Computed values

derived from Berry phases for the Born charges (r2SCAN+U) predicts that VO2(M1) (space group P21/c) has a largest principal Born effective charge of V of 8.41 e. r²SCAN predicts that barium indium oxide (BaIn$_{2}$O$_{4}$) (space group P2$_{1}$/m) has an electron effective mass m* of 0.35 mₑ. r2SCAN+rVV10 gives Cu₂HgSnTe₂Se₂ (100) (space group C2, #5) (terminated by half a plane of Cu over TeSe) an outward relaxation of surface Cu atoms relative to the slab center of -1.25 Å. r2SCAN with HSE06 band edges gives an Al antisite on the N site in calcium aluminum nitride (Ca$_{3}$Al$_{2}$N$_{4}$) (space group C2/c) (site (0.12, 0.32, 0.02), multiplicity 8, Wyckoff letter f) a no-phonon line energy for electron trapping by the defect in charge state +1 of 1.97 eV and a classical barrier for nonradiative electron capture in the +1 charge state of 0.00 eV. r²SCAN predicts that Ag3GaAl (space group Cmcm) has an avg. Bader charge (Ag) of -0.38 e, an avg. Bader charge (Ga) of -0.07 e and an avg. Bader charge (Al) of 1.20 e. LDA gives ordered KLiSe$_{0.5}$Te$_{0.5}$ (space group P4mm) (ε_[110] = +1.2%, uniaxial) a lowest zone-center optical phonon frequency (negative if imaginary) of 81.47 cm^-1, a relative permittivity ε$_{r}$ (electronic contribution, averaged over directions) of 4.462 and a long-wavelength refractive index n$_{∞}$ averaged over polarisation directions of 2.112. HSE06 + spin-orbit coupling predicts that electrons in La3(BO3)S3 (space group P-1) has a Seebeck coefficient α for a doping density of 1e+18/cm³ at 300 K of -487 uV/K, a Seebeck coefficient α for a doping density of 1e+19/cm³ at 300 K of -290 uV/K and a Seebeck coefficient α for a doping density of 1e+20/cm³ at 300 K of -101 uV/K. r2SCAN+rVV10 predicts that scandium osmium carbide (Sc$_{2}$OsC$_{2}$) (space group Pnma) has a K$_{0}$ of 153 GPa. r²SCAN predicts that HoSeF (space group Pnma) has a Bader volume averaged over Ho sites of 14.7 Å^3, a Bader volume averaged over Se sites of 34.9 Å^3 and a Bader volume averaged over F sites of 13.0 Å^3. r²SCAN predicts that Pd6AlSn (space group P4/mmm) has a number of electrons in occupied 4d states per Pd atom of 9.3, a mean energy of the filled palladium 4d states measured from the Fermi level of -2.73 eV, a number of electrons in occupied 3p states per Al atom of 1.9, a mean energy of the filled aluminum 3p states measured from the Fermi level of -3.86 eV, a number of electrons in occupied 5s states per Sn atom of 1.4 and a mean energy of the filled tin 5s states measured from the Fermi level of -7.42 eV. r²SCAN gives HfRuSn intermetallic (space group Pnma) an E$_{f}$ of -0.5 eV per atom. r²SCAN gives rubidium neptunium nitride (RbNpN$_{2}$) (space group C2/m) an electron effective mass m* of 1.70 mₑ.